According to r2SCAN meta-GGA, hexagonal Ti₂P (P6̄2m) has a formation energy from the elements of -1.15 eV/atom.
At the DFT-LDA level, defect chalcopyrite ZnGa₂Se₄ (remark: doubtful: it includes the strain energy of another functional's geometry) shows a formation energy from the elements of -0.60 eV/atom.